Simulation summary

Hf₃S₄Se₂ in P3m1 | PBE+D3(BJ) | volume of the unit cell (Z = 1): 201.7 Å³
BiIn₄As₂Sb in P4̄m2 | TM | volume of the unit cell (8 atoms): 255.2 Å³
cadmium mercury sulfide Cd₂Hg₃S₅ in R3m | DFT (r2SCAN) | volume of the unit cell (hexagonal axes): 773.2 Å³ | number of formula units Z: 3
Rb3NaAuICl2 in Pm | PBEsol+D3 | volume of the unit cell: 279.4 Å³ | number of atoms in the cell: 8